Within r²SCAN, the (11-20) surface of CaScPt2Ga2 (P-3m1) (4.4 Å film) is found to have a surface energy of 1.35 J/m². The (10-13) surface of BaCuSi (P63/mmc) (another cut) was studied in r²SCAN, where its surface energy equals 0.81 J/m². Within r²SCAN, the (112) surface of HfCoGa5 (P4/mmm) (no spin) is found to have a surface energy of 1.05 J/m². The (001) surface of CsAgSe4 (P212121) was studied in r²SCAN+rVV10, where its surface energy equals 0.23 J/m². Within r²SCAN, the (100) surface of GeMoO4 (P-1) is found to have a surface energy of 1.05 J/m². The (101) surface of AgCuZnSnTe4 (I-4) was studied in r²SCAN, where its surface energy equals 0.31 J/m². The (0001) surface of SrLa2Ga6 (P6/mmm) was studied in r²SCAN, where its surface energy equals 1.28 J/m². The (110) surface of MgCdZn2Te4 (I-42m) was studied in r²SCAN, where its surface energy equals 0.31 J/m².